First-principles data

LaPtAs [P63/mmc] / DFT (r2SCAN) / energy above the ground-state hull: 0.0 meV atom⁻¹ / atomization energy per atom: 5.63 eV per atom / Fermi-level density of states: 0.20 per eV per atom / unrenormalised electronic heat capacity coefficient: 1.41 mJ/(mol K²) / theoretical density: 10.03 g/cm3 / spin-orbit-corrected formation energy per atom: -1.451 eV per atom
Ru4Zn2GaGe [P4/mmm] / PBEsol+DMFT / γ_el: 24.216 mJ/(mol K²)
WFe2Ni2 [C2/m] / DFT (r2SCAN) / energy above the ground-state hull: 168 meV atom⁻¹ / atomization energy per atom: 5.24 eV per atom / Fermi-level density of states: 0.56 per eV per atom / unrenormalised electronic heat capacity coefficient: 6.55 mJ/(mol K²) / theoretical density: 11.45 g/cm3 / spin-orbit-corrected formation energy per atom: 0.090 eV per atom
Sr2CaZn3Sn4 [P-4m2] / DFT (r2SCAN) / energy above the ground-state hull: 99 meV atom⁻¹ / atomization energy per atom: 2.77 eV per atom / Fermi-level density of states: 0.20 per eV per atom / unrenormalised electronic heat capacity coefficient: 4.8 mJ/(mol K²) / theoretical density: 5.51 g/cm3 / spin-orbit-corrected formation energy per atom: -0.457 eV per atom